Ti3Ge (Pm-3n) was studied in PET-OMat-S (machine-learned potential), where its conventional cell volume equals 128.4 Å³ and its number of formula units Z equals 2.
Within PET-MAD-S 1.6+D3(BJ) (machine-learned potential), GaS (gallium monosulfide) (R3m, no. 160) is found to have a conventional cell volume (hexagonal axes, 12 atoms) of 256.2 Å³.
SrSe<sub>4</sub> (Cmmm, no. 65) was studied in r²SCAN+rVV10, where its conventional cell volume equals 281.8 Å³, its number of atoms in the cell equals 10 and its volume per atom equals 28.18 Å³.
Within r2SCAN, AcBiO<sub>4</sub> (I4<sub>1</sub>/a, no. 88) is found to have a conventional cell volume of 387.4 Å³ and a number of atoms in the cell of 24.
ordered GaP<sub>0.5</sub>As<sub>0.5</sub> (P-1, no. 2) was studied in PBEsol, where its conventional cell volume equals 141.8 Å³, its number of atoms in the cell equals 8 and its volume per atom equals 17.73 Å³.
AcLuSe<sub>3</sub> (Cmcm, no. 63) was studied in OFR2, where its conventional cell volume (20 atoms) equals 541.5 Å³ and its volume per atom equals 27.08 Å³.
Within PBEsol, Pd<sub>2</sub>PtCd<sub>2</sub>Se<sub>8</sub> (C2/m, no. 12) is found to have a conventional cell volume (Z = 2) of 584.9 Å³.
W2IrNi (Pmm2) was studied in MACE-MPA-0 (machine-learned potential), where its conventional cell volume equals 57.05 Å³, its number of atoms in the cell equals 4 and its volume per atom equals 14.26 Å³.
Within MACE-MPA-0 (machine-learned potential), Y3Co2Sn3 (C2/m) is found to have a conventional cell volume of 358.9 Å³, a number of formula units Z of 2 and a volume per atom of 22.43 Å³.
Within r2SCAN, Hf<sub>3</sub>Ni<sub>3</sub>Sb<sub>4</sub> (I-43d, no. 220) is found to have a conventional cell volume (Z = 4) of 740.0 Å³.
YFe<sub>2</sub>Al (P6<sub>3</sub>/mmc, no. 194) was studied in r2SCAN, where its conventional cell volume equals 397.2 Å³ and its number of atoms in the cell equals 24.
InGa<sub>6</sub>P<sub>4</sub>Sb<sub>3</sub> (Cm, no. 8) was studied in PBEsol, where its conventional cell volume equals 674.0 Å³, its number of formula units Z equals 2 and its volume per atom equals 24.07 Å³.